Calculated properties

r2SCAN gives RaGd2F8 (C2/m) an avg. spin mag. moment per Gd (own + induced) of 7 μB.
r²SCAN+U shifted to the HSE06 gap gives MgMnO2 (Fd-3m) an optical absorption edge at 10 μm⁻¹ (direct transitions only) of 5.34 eV, a direct-transition absorption coefficient α(589 nm) of 0.00 per μm and an ideal solar cell efficiency η (thickness L = 0.5 μm, direct absorption) of 0.0 %.
PBEsol+SOC predicts that SrMgS2 (P4/mmm) has a calculated electronic band gap of 1.54 eV.
r2SCAN gives V12Al3Sn (Pmmm) a mean V Bader volume of 13.5 Å³, a mean Al Bader volume of 15.0 Å³ and a mean Sn Bader volume of 22.3 Å³.
r2SCAN gives Fe2Ni6Ga (C2/m) a 11 component of the elastic stiffness tensor in Voigt notation of 308 GPa, a 12 component of the elastic stiffness tensor in Voigt notation of 167 GPa, a 13 component of the elastic stiffness tensor in Voigt notation of 123 GPa, a 22 component of the elastic stiffness tensor in Voigt notation of 255 GPa, a 23 component of the elastic stiffness tensor in Voigt notation of 156 GPa and a 33 component of the elastic stiffness tensor in Voigt notation of 306 GPa.
WC gives the ZnBi2F8 (010) surface (C2/m) (thickness t = 11.0 Å) (remark: doubtful: the cell may not be fully relaxed) a surface EA of 3.28 eV.
HSE06 predicts that the RaAgPoF (100) surface (P4/nmm) (thickness t = 9.4 Å) has an average nearest-neighbor distance of 2.740 Å, a film thickness (nucleus to nucleus) of 7.893 Å and a min. internuclear distance of 2.574 Å.
r²SCAN+rVV10 predicts that Ba3SnP3 (P21/c) has a hole effective mass at 2 degrees from the direction perpendicular to the bc plane of 0.32 m_e, a hole effective mass along b of 0.61 m_e and a hole effective mass at 2° from the c axis of 2.3 m_e.
r2SCAN gives CaAu4In (Cmcm) a spectral width of the indefinite-permittivity range of 0.00 eV and a mean ε2 over 800–2500 nm (interband only, no Drude term) of 43.
r2SCAN gives Ag2SeF6 (C2/m) a formation energy relative to the convex hull of 56 meV/atom, a cohesive energy of 2.97 eV per atom and a mass per unit volume of 5.17 g/cc.
r2SCAN predicts that PtCu4Au2 (I4/mmm) has a mean ε2 over 800–2500 nm (interband only, no Drude term) of 40.
r2SCAN gives Y5Ru2 (C2/c) a superconducting energy gap of 0.12 meV, a London penetration depth λL of 130 nm, a superconducting coherence length of 250 nm, a renormalized Sommerfeld coefficient γ0(1 + λep) of 19 mJ/(K² mol of formula units), an electronic density of states N(EF) for both spin directions of 0.75 per eV per atom and a Drude plasma frequency of 1.8 eV.
MACE-MPA-0 (machine-learned potential) gives W2GaC (P63/mmc) a lowest ω_opt(Γ) (< 0 if imaginary) of 52.45 cm-1.
r²SCAN+D3(BJ) gives HfTeSe (C2/m) (-0.75% (100) biaxial strain) a N(E) within ~0.2 eV of EF of 0.067 states/eV per atom, a strain energy of 1.219 meV/atom and an avg. in-plane stress (+ = tension) of -0.871 GPa.
r2SCAN gives the θ-Ni2Si (0001) surface (NiSi termination above Ni) an E_vac − EF of 4.46 eV. As measured, Ni2Si (Pnma) has a work function of 4.9 eV.
r2SCAN gives Bi3O2(AsO4)2 (P-1) a largest spin magnetic moment in an atom-centered sphere of 0.71 μB.
r2SCAN gives LiVPtCd (F-43m) a calculated electronic band gap of 0.41 eV.
BEEF-vdW predicts that Bi2Sb4As3Se3 (P-1) has a N(E) within ~0.4 eV of EF of 0.464 states/eV per atom.
r2SCAN predicts that C1b MnAuSb has a modulus of elasticity in shear of 22.7 GPa, an E of 62.7 GPa, a Poisson ratio (ν) of 0.38, a mass per unit volume of 9.40 g/cc, a B of 87.4 GPa and an AU of 1.2.
r²SCAN+rVV10 predicts that K2CaSnSe4 (I-42m) has a selenium 4p band centre (filled states only, valence band top at zero) of -1.28 eV.
r2SCAN predicts that the calcite-type GaBO3 (10-14) surface has a valence band maximum below the vacuum level of 7.77 eV.
r²SCAN+rVV10 gives C22H34Cu2I2O4S4 (C2/m) a 44 component of the elastic stiffness tensor in Voigt notation of 6.1 GPa, a 55 component of the elastic stiffness tensor in Voigt notation of 6.9 GPa, a 66 component of the elastic stiffness tensor in Voigt notation of 7.8 GPa, a 15 component of the elastic stiffness tensor in Voigt notation of -1.3 GPa, a 25 component of the elastic stiffness tensor in Voigt notation of 0.9 GPa and a 35 component of the elastic stiffness tensor in Voigt notation of 1.1 GPa.
r2SCAN gives HgIn2S4 thiospinel (temp. 300 K) an upper cut-off frequency enclosing 50% of the integrated spectral thermal conductivity κ(ω) of 38 cm-1 and an upper cut-off frequency enclosing 90% of the integrated spectral thermal conductivity κ(ω) of 141 cm-1.
r2SCAN gives 15R-ZnS (R3m) a specific heat c at T = 300 K of 0.465 kJ/(kg K).
r²SCAN+rVV10 predicts that C13H14BrN3O2 (P-1) has a ΔE(VB1–VB2) of 0.01 eV.
r²SCAN+rVV10 gives FrAs2 (C2/m) a volume of 34.6 Å^3/atom.
r2SCAN gives BiAlTaO6 (P312) a daylight transmission at 10 nm thickness of 69 %, a spectral width of the indefinite-permittivity range of 0.02 eV and a mean ε2 over 800–2500 nm (interband only, no Drude term) of 0.74.
r²SCAN+rVV10 predicts that La5Te5S (C2/m) has a first-neighbor distance r(La–S) of 2.99 Å and a first-neighbor distance r(La–Te) of 3.14 Å.
HSE06 with spin–orbit coupling predicts that holes in SrTaSbO6 (P-31c) (remark: The holes are so heavy that they may hop rather than move in bands, which the calculation assumes) has a Seebeck coefficient (1e+18 cm⁻³ doping, 600 K) of 864 μV/K, a Seebeck coefficient (1e+19 cm⁻³ doping, 600 K) of 665 μV/K, a Seebeck coefficient (1e+20 cm⁻³ doping, 600 K) of 467 μV/K and a Seebeck coefficient (1e+21 cm⁻³ doping, 600 K) of 270 μV/K.
r2SCAN predicts that SrIr2GeSi (P4/nmm) has an E_f of -0.78 eV per atom.
r2SCAN gives Co3S4 (C2/m) a N(EF) of 0.21 per eV per atom.
r²SCAN+rVV10 predicts that Y2BC (C2/m) has a 46 component of the elastic stiffness tensor in Voigt notation of -0.9 GPa.